Compound	Symmetry	Theory	Result
As8Fe2NiRh	No. 2	r2SCAN	unit cell volume 193.3 Å³; number of formula units Z 1
W3Ru4Ti	I4/mmm	HISS	unit cell volume 232.4 Å³; number of formula units Z 2; volume per atom 14.52 Å³
GaIr3	No. 225	PET-OMat-S (machine-learned potential)	unit cell volume (Z = 4) 237.8 Å³
Lu5In3	P63/mcm	PBE	unit cell volume (Z = 2) 436.3 Å³
HfS3	P21/m	PET-OMat-S+D3(BJ) (machine-learned potential)	unit cell volume 158.5 Å³; number of formula units Z 2; volume per atom 19.81 Å³
Na2PtS2	No. 12	r2SCAN+rVV10	unit cell volume 201.7 Å³; number of atoms in the cell 10; volume per atom 20.17 Å³
CrS6ScSi2	No. 13	PBE	unit cell volume (20 atoms) 464.4 Å³
ordered Sr0.25Ca0.75S	No. 65	MACE-MPA-0 (machine-learned potential)	unit cell volume (16 atoms) 392.7 Å³
fcc argon	No. 225	rVV10	unit cell volume 138.5 Å³; number of atoms in the cell 4; volume per atom 34.62 Å³
GdRu2B2	Fddd	PET-OMat-S (machine-learned potential)	unit cell volume (Z = 8) 582.6 Å³
antifluorite diiridium phosphide	-	PBE	unit cell volume 174.5 Å³; number of formula units Z 4; volume per atom 14.54 Å³
La3OSc	No. 221	HSE06	unit cell volume (5 atoms) 134.9 Å³